With mBEEF, we obtain for ErMgNi₄ in F-43m a cell volume of 328.6 Å³, a number of atoms in the cell of 24 and a volume per atom of 13.69 Å³.
With optB86b-vdW, we obtain for Cu₂GaLaTi in I-4m2 a cell volume of 184.3 Å³ and a number of atoms in the cell of 10.